Calculations on crystalline Nb3ZrN4 on amorphous Al2O3 with r²SCAN (remark: a learned potential made the glass) yield a work function of the parted electrode of 4.688 eV and a unrelaxed work of separation of 0.906 J/m².
Calculations on NaErO₂ (space group R-3m, no. 166) with r²SCAN yield a field gradient Vzz (Na) of -0.29 ×10²¹ V/m², a field gradient's asymmetry (Na) of 0.00, a quadrupole coupling size (Na) of 0.742 MHz, a highest NQR line (Na) of 0.371 MHz, a field gradient Vzz (O) of 0.35 ×10²¹ V/m² and a field gradient's asymmetry (O) of 0.00.
Calculations on the rhombohedral Ca₂PI(10-11)/tetragonal Ga₂AsP(100) [zincblende (110)] interface with r2SCAN+rVV10 yield a work of separation of 0.508 J/m², a shortest distance across of 2.32 Å and an interface dipole of -1.22 eV.
With HSE06 + spin-orbit coupling, we obtain for HfTi2Pd4As4 (space group Pm) a undoped Seebeck coefficient with scattering by density of states (300 K) of 21 μV/K, a undoped Seebeck coefficient with scattering by density of states (600 K) of 21 μV/K and a undoped Seebeck coefficient with scattering by density of states (900 K) of 22 μV/K.
With HSE06, we obtain for RaNiO₃ (space group Imma, no. 74) a calculated band gap of 3.29 eV.
Calculations on pyrite PtP₂ (absolute temperature 600 K) with r²SCAN yield a lattice thermal conductivity of 29 W/(m K), an isotopically pure lattice thermal conductivity of 29 W/(m K), a lattice thermal conductivity in 100 nm grains of 14 W/(m K), a lattice thermal diffusivity of 11 mm²/s, an isochoric heat capacity of 2.52 MJ/(m³ K) and a heat capacity weighted anharmonic linewidth percent of frequency of 0.35.
Calculations on CoMnSe₂ (space group P-4m2, no. 115) with r2SCAN+rVV10 yield a site moments (Co) of -2.12 μB, a site moments (Mn) of 3.98 μB and a site moments (Se) of -0.05 μB.
With r²SCAN, we obtain for LaMnSe₃ (space group Pnma, no. 62) a bulk modulus of 70 GPa.